Computed values

Calculations on hexagonal La6NiAs2 in P-62m, hexagonal with r2SCAN+rVV10 yield an unscreened plasma frequency of 1.55 eV, a Fermi velocity vF (rms) of 1.63 ×10⁵ m/s, a ρ0 × λ of 36.1 ×10⁻¹⁶ Ω m², a min. plasma freq. of 1.49 eV, a largest intraband plasma frequency of 1.66 eV and a ρλ along the most favorable axis of 30.7 ×10⁻¹⁶ Ω m².

Calculations on monoclinic Al2PuCmO6 in Cm, monoclinic with r2SCAN yield a nearest-neighbour bond length d(Al–O) of 1.89 Å, a Cm–O nearest-neighbor distance of 2.39 Å and a nearest-neighbour bond length d(Pu–O) of 2.40 Å.

Calculations on triclinic Fe7Sb10O18Br8 in P-1, triclinic with r2SCAN+U+rVV10 yield a CBM effective mass of 1.80 m_0.

Calculations on Al on Si's site next to Zn on Si's site in diamond cubic Si in Fd-3m with HSE06 yield a defect magnetic moment μ in the q = 0 state of 1 μB and a defect magnetic moment μ in the q = -1 state of 0 μB.

Calculations on rhombohedral CaZrP2 in R-3m, rhombohedral with r2SCAN (remark: metallic, and in good metals electrons carry most of the heat) yield an electronic thermal conductivity at 300 K from the Wiedemann–Franz law (PBEsol) of 27 W m⁻¹ K⁻¹, a bulk-to-shear modulus ratio of 1.45, a longitudinal wave speed cL of 6.61 km/s, a shear-wave speed cs of 3.97 km/s, an average elastic wave velocity vm of 4.39 km/s, a Debye temperature (ΘD) of 471 K and a lower limit of lattice thermal conductivity of 1.1 W m⁻¹ K⁻¹.

Calculations on cubic Ta2MoIr in Fm-3m, cubic with r2SCAN yield a volume-normalised absorption cross-section of a small spherical particle in water over 400–700 nm of 6.7 μm²/μm³ and a volume-normalised absorption cross-section of a small spherical particle in water over 700–1350 nm of 4.0 μm²/μm³.

With r2SCAN, we obtain for orthorhombic Sr2Au3Ga2 in Cmcm, orthorhombic a density of states at the Fermi level of 0.37 per eV per atom.

Calculations on tetragonal Sc2PtCu in P4/mmm, tetragonal with r2SCAN yield an absolute value of the nuclear quadrupole coupling constant of copper of 4.69 MHz and a position of the highest-frequency peak in the copper NQR spectrum of 2.35 MHz.

With r2SCAN, we obtain for cubic ScPdCuAl in F-43m, cubic a lightness in the CIE L*a*b* color space of 75, a redness (a*) of 13, a b* value of 20 and a chroma (C*ab) of 24.

Calculations on orthorhombic MgSc3O in Pmmm, orthorhombic with HSE06 yield a lowest ω_opt(Γ) (< 0 if imaginary) of 151.3 1/cm.

With LDA, we obtain for the (100) surface of tetragonal MgSc2Pt2 in P4/mbm, tetragonal (3.7 Å film) a work function φ of 2.9 eV.

Calculations on electrons in AgZnAsO4 in I-4 with HSE06 + SOC yield a thermoelectric power (TEP) at 900 K with doping of 1e+18 per cubic centimetre of -510 μV K⁻¹, a thermoelectric power (TEP) at 900 K with doping of 1e+19 per cubic centimetre of -314 μV K⁻¹ and a thermoelectric power (TEP) at 900 K with doping of 1e+20 per cubic centimetre of -137 μV K⁻¹.

With r2SCAN, we obtain for cubic NbCoNiZn in F-43m, cubic a Curie temp. of 192 K, a MFA critical temperature Tc of 209 K, a Curie–Weiss temperature of 209 K and a spin-wave bandwidth of 77 meV.

With r2SCAN, we obtain for SiO2 in P21/c a vibrational free energy at 50 K of 105 meV/atom, a vibrational free energy at 100 K of 104 meV/atom, a vibrational free energy at 200 K of 97 meV/atom, a vibrational free energy at 298 K of 84 meV/atom, a vibrational free energy at 600 K of 18 meV/atom and a vibrational free energy at 1000 K of -119 meV/atom.

With r2SCAN, we obtain for orthorhombic Ca5Ga2N4 in Cmce, orthorhombic a thermal pressure coefficient along the a axis at 300 K of 2.5 MPa/K, a thermal pressure coefficient along the b axis at 300 K of 2.3 MPa/K and a temperature derivative of thermal pressure in the c direction at 300 K of 2.3 MPa/K.

Calculations on p-type conduction in rock-salt strontium sulfide with r2SCAN + SOC yield a thermoelectric power (TEP) at 900 K with doping of 1e+18 per cubic centimetre of 742 μV K⁻¹, a thermoelectric power (TEP) at 900 K with doping of 1e+19 per cubic centimetre of 544 μV K⁻¹, a thermoelectric power (TEP) at 900 K with doping of 1e+20 per cubic centimetre of 349 μV K⁻¹ and a thermoelectric power (TEP) at 900 K with doping of 1e+21 per cubic centimetre of 178 μV K⁻¹.

Calculations on monoclinic La2ScVS6 in P21/c, monoclinic with r2SCAN yield a 46 component of the elastic stiffness tensor in Voigt notation of 2.8 GPa.

With r2SCAN+rVV10, we obtain for Zn5Te3Se2 in P2221 a net magnetic moment μ of 0.0 μB per atom.

With r2SCAN, we obtain for tetragonal NbMn2Pt in P4/mmm, tetragonal a μ_0M_s of 0.97 T and a spin polarization of the density of states at the Fermi level of -32 %.

Calculations on KLuMo2O8 in Pbcn with HSE06 yield a calculated band gap Eg of 5.0 eV.

Calculations on SrCaZnP2 in Cmc21 (at 300 K) with r2SCAN yield a lattice thermal conductivity along the a axis of 4.1 W m⁻¹ K⁻¹, a phonon thermal conductivity along b of 1.1 W m⁻¹ K⁻¹ and a c-axis phonon thermal conductivity kph of 2.0 W m⁻¹ K⁻¹.

Calculations on orthorhombic VWPt2 in Cmmm, orthorhombic with r2SCAN + SOC yield a W orbital moment for magnetization along the a axis of -0.010 μB, a V orbital magnetic moment (spin quantization axis along b) of -0.019 μB and a W orbital magnetic moment (spin quantization axis along b) of -0.029 μB.

Calculations on substitutional cobalt on the nickel site in hexagonal Mg5Ni in P-62m, hexagonal (1 in 6) with HSE06 yield a substitution energy of 0.3 eV.

Calculations on monoclinic BaCo2Sn2O7 in C2/m, monoclinic with r2SCAN+U yield a Co-projected spin moment magnitude from a calculation with spin-orbit coupling of 2.59 μB.